Calculated properties

With r2SCAN, we obtain for orthorhombic Sr2GaSn3 (Pmm2) a partial DOS of Sr 4d states at E_F per eV and Sr atom of 0.30, a partial DOS of Ga 4s states at E_F per eV and Ga atom of 0.084, a partial DOS of Ga 4p states at E_F per eV and Ga atom of 0.29, a partial DOS of Sn 5s states at E_F per eV and Sn atom of 0.082 and a partial DOS of Sn 5p states at E_F per eV and Sn atom of 0.30.
Calculations on monoclinic CuMg2O3 (C2/m) with r2SCAN yield an energy above the hull (EAH) of 60 meV/atom, an atomization energy per atom of 4.82 eV/atom and a ρ_calc of 4.69 g/cm3.
With r2SCAN, we obtain for monoclinic Ba2Pu3O8 (C2/m) an electron band mass of 23.00 m0.
Calculations on electron carriers in trigonal K3Nb3O6(BO3)2 (P31m) with HSE06 + SOC yield a Seebeck coefficient (1e+18 cm⁻³ doping, 600 K) of -573 μV K⁻¹, a Seebeck coefficient (1e+19 cm⁻³ doping, 600 K) of -377 μV K⁻¹, a Seebeck coefficient (1e+20 cm⁻³ doping, 600 K) of -198 μV K⁻¹ and a Seebeck coefficient (1e+21 cm⁻³ doping, 600 K) of -81 μV K⁻¹.
Calculations on tetragonal LaPdZnGe2 (I-4m2) with r2SCAN yield a cell volume per atom of 19.3 Å3/atom.
Calculations on P6_3/mmc InSe (0001) contacted by Fm-3m PaAs (100) with r2SCAN+rVV10 with HSE06 band edges (remark: this method failed a lab check: a barrier's change between two metals on one substrate) yield an electron barrier height of 0.04 eV and a hole barrier height of 1.08 eV.
With r2SCAN, we obtain for a (40-1)-oriented surface of triclinic Na12Nb4O15(O2) (P1) (remark: may be polar) a surface formation energy of 0.80 J/m².
With HSE06, we obtain for a Ge substitutional on Te (GeTe) in chalcopyrite AgAlTe2 (sublattice concentration 1/16) a computed largest gap near E_F of 1.098 eV and a computed occupied-unoccupied gap of 0.949 eV. Experiment gives undoped AgAlTe2 (chalcopyrite, I-42d) a band gap of 2.2 eV.
Calculations on cubic V3Ir4Al8 (Pm-3m) with r2SCAN yield a d ln μ/d ln V of the magnetic moment μ of 0.78 and a bulk modulus −V(∂P/∂V) of 177 GPa.
With r2SCAN+rVV10 with HSE06 band edges, we obtain for N vacancy in C6H3N2SBr (P-1) (site 2i at 0.31 0.73 0.94, in equilibrium with the phases into which the crystal would decompose) an energy of formation for net charge +1 with the electron chemical potential at the VBM of 2.27 eV, an energy of formation for net charge 0 with the electron chemical potential at the VBM of 2.33 eV and an energy of formation for net charge -1 with the electron chemical potential at the VBM of 4.89 eV.
With r2SCAN, we obtain for hexagonal Zn2Sn3O8 (P6_3mc) (temperature: 600 K) a κ_L along a of 4.5 W/(m·K), a lattice thermal conductivity κ_l in the b direction of 4.5 W/(m·K) and a c-axis phonon thermal conductivity k_ph of 2.6 W/(m·K).
Calculations on triclinic AuSnTe3 (P-1) with r2SCAN+rVV10 yield a ρ_calc of 7.17 g/cm3.